{"compound": "beta-zinc molybdenum oxide", "system": "(110) facet, 3.6 Å thick film", "method": "TASK", "surface electron affinity (EA) [eV]": 3.56}
{"compound": "InAl₃As₄", "space_group": "P4̄3m", "system": "(110) facet, As termination above 2 Al, from the bulk band edges", "method": "HSE06 hybrid DFT", "surface electron affinity (EA) [eV]": 3.54}